First-principles data

DFT (PBEsol) run on YGe2 in I4/mmm finished: volume of the conventional unit cell (6 atoms) = 122.0 Å³
DFT (PBEsol) run on Zn2F5 in Cmmm finished: volume of the conventional unit cell (Z = 2) = 190.0 Å³
DFT (PBEsol) run on LaIrZn in P-62m finished: volume of the conventional unit cell = 181.2 Å³, number of atoms in the cell = 9
DFT-LDA run on In2AlP2As in I-4m2 finished: volume of the conventional unit cell (Z = 2) = 285.2 Å³